{"formula": "Sc2Se2S", "sg": "C2/m, No. 12", "xc": "r²SCAN shifted to the HSE06 gap", "long-wavelength limit of the optical refractive index n∞": 2.76, "high-frequency dielectric constant": 7.61, "real refractive index (589 nm)": 3.17, "long-wavelength birefringence": 0.070, "birefringence at 589 nm": 0.158, "photon energy hν at the 1 per micron onset of direct absorption [eV]": 2.33}
{"formula": "CsCuThSe3", "sg": "Cmcm", "xc": "r²SCAN+rVV10 shifted to the HSE06 gap", "long-wavelength limit of the optical refractive index n∞": 2.39, "high-frequency dielectric constant": 5.72, "real refractive index (589 nm)": 2.56, "long-wavelength birefringence": 0.209, "birefringence at 589 nm": 0.283, "photon energy hν at the 1 per micron onset of direct absorption [eV]": 3.00}
{"formula": "C10H10B2N4", "sg": "P21/m", "xc": "r²SCAN+rVV10 shifted to the HSE06 gap", "long-wavelength limit of the optical refractive index n∞": 1.79, "high-frequency dielectric constant": 3.20, "real refractive index (589 nm)": 1.83, "long-wavelength birefringence": 0.365, "birefringence at 589 nm": 0.404, "Abbe number": 25}
{"formula": "CaWO4", "sg": "I41/a", "xc": "r²SCAN shifted to the HSE06 gap", "long-wavelength limit of the optical refractive index n∞": 1.98, "high-frequency dielectric constant": 3.91, "real refractive index (589 nm)": 2.01, "long-wavelength birefringence": 0.043, "birefringence at 589 nm": 0.046, "Abbe number": 38, "experiment": "refractive index 1.92 (scheelite, at 589 nm, mean index), electronic permittivity 3.65 (scheelite, in the basal plane), size of the birefringence 0.016 (scheelite, single crystal, at 589 nm)"}
{"formula": "Na3LiNp2O6", "sg": "P-1", "xc": "r²SCAN shifted to the HSE06 gap", "long-wavelength limit of the optical refractive index n∞": 1.87, "high-frequency dielectric constant": 3.50, "real refractive index (589 nm)": 1.92, "long-wavelength birefringence": 0.154, "birefringence at 589 nm": 0.192, "Abbe number": 21}
{"formula": "K2PdPo2", "sg": "Immm", "xc": "r²SCAN+rVV10 shifted to the HSE06 gap", "long-wavelength limit of the optical refractive index n∞": 2.97, "high-frequency dielectric constant": 8.83, "real refractive index (589 nm)": 2.72, "long-wavelength birefringence": 1.299, "birefringence at 589 nm": 1.030, "photon energy hν at the 1 per micron onset of direct absorption [eV]": 1.66}
{"formula": "Li5CoN2Br", "sg": "P4/mmm, No. 123", "xc": "r²SCAN shifted to the HSE06 gap", "long-wavelength limit of the optical refractive index n∞": 2.03, "high-frequency dielectric constant": 4.10, "real refractive index (589 nm)": 2.12, "long-wavelength birefringence": 0.225, "birefringence at 589 nm": 0.261, "photon energy hν at the 1 per micron onset of direct absorption [eV]": 2.76}
{"formula": "CsAsP2O8", "sg": "P-3", "xc": "r²SCAN shifted to the HSE06 gap", "long-wavelength limit of the optical refractive index n∞": 1.64, "high-frequency dielectric constant": 2.69, "real refractive index (589 nm)": 1.66, "long-wavelength birefringence": 0.039, "birefringence at 589 nm": 0.044, "Abbe number": 56}
{"formula": "CaAg2GeS4", "sg": "I222, No. 23", "xc": "r²SCAN shifted to the HSE06 gap", "long-wavelength limit of the optical refractive index n∞": 2.46, "high-frequency dielectric constant": 6.07, "real refractive index (589 nm)": 2.63, "long-wavelength birefringence": 0.171, "birefringence at 589 nm": 0.234, "photon energy hν at the 1 per micron onset of direct absorption [eV]": 2.69}
{"formula": "BaOsO4I", "sg": "C2/m, No. 12", "xc": "r²SCAN+rVV10 shifted to the HSE06 gap", "long-wavelength limit of the optical refractive index n∞": 2.13, "high-frequency dielectric constant": 4.55, "real refractive index (589 nm)": 2.42, "long-wavelength birefringence": 0.165, "birefringence at 589 nm": 0.486, "photon energy hν at the 1 per micron onset of direct absorption [eV]": 1.73}
{"formula": "Ag2BO2F", "sg": "Cmcm, No. 63", "xc": "r²SCAN shifted to the HSE06 gap", "long-wavelength limit of the optical refractive index n∞": 1.82, "high-frequency dielectric constant": 3.30, "real refractive index (589 nm)": 1.86, "long-wavelength birefringence": 0.045, "birefringence at 589 nm": 0.047, "photon energy hν at the 1 per micron onset of direct absorption [eV]": 3.32}
{"formula": "La7GdO12 (lanthanum gadolinium oxide)", "sg": "I212121, No. 24", "xc": "r²SCAN shifted to the HSE06 gap", "long-wavelength limit of the optical refractive index n∞": 1.95, "high-frequency dielectric constant": 3.79, "real refractive index (589 nm)": 1.98, "long-wavelength birefringence": 0.003, "birefringence at 589 nm": 0.003, "Abbe number": 37}
{"formula": "CsDy2Ag3Te5 (cesium dysprosium silver telluride)", "sg": "Cmcm, No. 63", "xc": "r²SCAN+rVV10 shifted to the HSE06 gap", "long-wavelength limit of the optical refractive index n∞": 2.88, "high-frequency dielectric constant": 8.32, "real refractive index (589 nm)": 3.52, "long-wavelength birefringence": 0.156, "birefringence at 589 nm": 0.220, "photon energy hν at the 1 per micron onset of direct absorption [eV]": 2.09}
{"formula": "C8H16MnN6O8", "sg": "P21/c, No. 14", "xc": "r²SCAN+rVV10 shifted to the HSE06 gap", "long-wavelength limit of the optical refractive index n∞": 1.63, "high-frequency dielectric constant": 2.66, "real refractive index (589 nm)": 1.66, "long-wavelength birefringence": 0.329, "birefringence at 589 nm": 0.355, "Abbe number": 37}
{"formula": "AgNbO3 (silver niobium oxide)", "sg": "R3c, No. 161", "xc": "r²SCAN shifted to the HSE06 gap", "long-wavelength limit of the optical refractive index n∞": 2.35, "high-frequency dielectric constant": 5.53, "real refractive index (589 nm)": 2.45, "long-wavelength birefringence": 0.111, "birefringence at 589 nm": 0.129, "Abbe number": 17}
{"formula": "SrPbSiO4", "sg": "P212121, No. 19", "xc": "r²SCAN shifted to the HSE06 gap with spin–orbit coupling", "long-wavelength limit of the optical refractive index n∞": 1.96, "high-frequency dielectric constant": 3.85, "real refractive index (589 nm)": 2.01, "long-wavelength birefringence": 0.035, "birefringence at 589 nm": 0.046, "Abbe number": 26}